Simulation summary

3C-carborundum, substitutional Cr impurity at the Si site
functional: the study of a defect (r2SCAN, along one configuration coordinate)
full width at half-maximum (FWHM) of the defect-related PL band at 300 K: 0.43 eV
Huang-Rhys factor of the defect: 3.7